Calculated properties

Crystal & Space group & Method & Remark & Result \\
\hline
Fe$_3$CuSb$_4$Te$_4$ & #6 & HSE06 & not the ground state & net magnetic moment 8.98 μB/formula unit \\
Ti$_2$MoN$_4$ & #63 & r2SCAN & - & magnetic moment 0.00 μB per formula unit \\
Mn6Pt9Zn2Ga2 & P4mm & r2SCAN & - & magnetic moment per formula unit 0.00 μB \\
ZnBeSe$_2$ & #122 & B3LYP & - & magnetic moment 0.00 μB per formula unit \\
Li$_3$TlF$_6$ & #165 & r2SCAN & - & total spin moment 0.00 μB per formula unit \\
CuNi$_5$S$_4$ & #5 & PBEsol & - & net magnetisation per formula unit 0.00 μB \\
SrB$_2$O$_4$ & #14 & HSE06 & - & net moment per formula unit 0.00 μB \\
CsLi$_2$I$_3$ & #63 & r2SCAN+rVV10 & - & total spin moment per formula unit 0.00 μB \\
TaNb$_4$Sb$_2$Te$_2$ & #12 & r2SCAN+rVV10 & - & magnetic moment 0.00 μB per formula unit \\
BaEuAg$_2$P$_2$ & #164 & r2SCAN & - & magnetic moment per formula unit 7.00 μB \\
Ti2CN & R-3m & r2SCAN & - & total magnetic moment 0.00 μB/formula unit \\
KZn2ScO4 & R-3m & r2SCAN & - & magnetic moment 0.00 μB per formula unit \\
MgFeO$_2$ & #123 & PBEsol & another spin order may be lower & total magnetic moment 2.79 μB/formula unit \\
1T-SnS$_2$ & - & r2SCAN+rVV10 & - & total spin moment 0.00 μB per formula unit \\
Fe$_6$AlGe$_2$ & #189 & PBEsol & another spin order may be lower & magnetic moment 11.89 μB per formula unit \\
Hg3P8 & P-3m1 & r2SCAN+D4 & - & net moment 0.00 μB/formula unit \\
Pr$_2$PdZnO$_6$ & #148 & PBEsol & another spin order may be lower & total magnetic moment 4.0 μB/formula unit \\
TaRu$_3$B & #221 & r2SCAN & - & magnetic moment 0.00 μB per formula unit \\
Ga$_4$PbSb$_2$Te & #121 & HSE06+D3 & - & magnetic moment 0.00 μB per formula unit \\
SrNi$_2$P$_4$ & #70 & r2SCAN & - & net moment 0.00 μB/formula unit \\
KSrBi & #129 & PBE & - & total spin moment per formula unit 0.00 μB \\
Rb2Pd3MnO6 & R-3m & r2SCAN & - & magnetic moment 0.00 μB/formula unit \\
Na$_2$CdSnS$_4$ & #82 & r2SCAN & - & magnetic moment per formula unit 0.00 μB \\
Ga$_2$SiO$_5$ & #2 & r2SCAN & - & total magnetic moment 0.00 μB per formula unit \\